First-principles data

[DFT (r2SCAN)] NiAs-type IrSn [P6₃/mmc, hexagonal], at a temperature of 300 K: median mean free path of heat carriers = 17 nm, median group velocity of heat-carrying phonons = 2.1 km/s, median relaxation time τ of the heat carriers = 7.9 ps
[r2SCAN+rVV10 with HSE06 band edges] cubic YMg(111) contact to rhombohedral MgB₉N(0001) (remark: this method failed a lab check: a barrier's change between two metals on one substrate): electron barrier height = 0.70 eV, hole barrier height = 1.65 eV
[DFT (r2SCAN)] Ni₅In₃Sn₂ [Cmcm, orthorhombic]: colour parameter L* = 73, CIELAB a* = 3, CIELAB b* (+ yellow, − blue) = 2, chroma C* = 3
[DFT (r2SCAN)] Rh₅Ir₆Zn [Immm, orthorhombic]: volume-normalized absorption cross section of a small nanosphere in water (400–700 nm) = 7.1 μm²/μm³, volume-normalized absorption cross section of a small nanosphere in water (700–1350 nm) = 1.5 μm²/μm³
[DFT (r2SCAN)] β-trisilicon tetranitride [P6₃/m, hexagonal], oxygen–boron complex (O_N–B_Si): ε(0/2-) − Ev = 4.47 eV
[DFT (r2SCAN)] ZrCrSi [P4/nmm, tetragonal]: resistivity × MFP, worst axis = 57.3 ×10⁻¹⁶ Ω m²
[DFT (r2SCAN)] Ni₂Ir [P3̄m1, trigonal]: bare conduction-electron plasma energy Ep = 6.78 eV, minimum unscreened ħω_p over polarizations = 6.04 eV, lowest-energy plasmon = 20.37 eV, plasmonic figure of merit −ε′/ε″ at 633 nm = 0.54, solar absorptance of an opaque sample = 26 %, light transmittance τv of a 10 nm layer = 15 %
[DFT (PBEsol)] Hf₂WPd [P4/mmm, tetragonal], +3% [110] uniaxial strain: electronic density of states near the Fermi level (within about 0.2 eV) = 0.703 states/eV per atom, mean magnitude of the group velocity on the Fermi surface = 4.143 10⁵ m/s, strain energy per atom = 10.09 meV/atom, σ (uniaxial, tension positive) = 5.731 GPa
[DFT (PBEsol)] In5Se [Cm], (010) surface, 7.7 Å film: mean nearest-neighbor separation = 2.873 Å, geometric slab thickness excluding atomic radii = 6.579 Å, shortest interatomic distance d_min = 2.727 Å
[r2SCAN+rVV10] Cu₂PdTe₆ [P3̄1m, trigonal]: bulk modulus B = 72 GPa
[r2SCAN shifted to the HSE06 gap] Cu₂In₂SiS₆ [Cc, monoclinic]: calculated excess of the optical onset over the energy gap = 0.17 eV, absorption threshold for vertical transitions at α = 10 μm⁻¹ = 2.92 eV, α_dir(589 nm) = 3.7 per μm, ideal PCE at 0.5 μm absorber thickness (direct transitions only) = 23.7 %
[DFT (r2SCAN)] SrIrP [P213]: colour parameter L* = 75, CIELAB a* = -6, CIELAB b* (+ yellow, − blue) = -3, chroma C* = 7
[DFT (PBEsol)] ordered In₀.₅Ga₁.₅SbBi [C2, monoclinic]: E_form = -0.04 eV atom⁻¹
[OFR2] VNbMo₄ [P3̄m1, trigonal] (remark: doubtful): electronic density of states near the Fermi level (within about 0.2 eV) = 0.508 states/eV per atom
[r2SCAN+rVV10] Rb₆Br₅ [C2/m, monoclinic]: saturation magnetization = 0.024 T, spin polarisation at the Fermi level = 39 %
[hybrid DFT (HSE06)] BaTb₂O₄ [P2₁/m, monoclinic] (remark: 4f levels left out): calculated band gap = 4.59 eV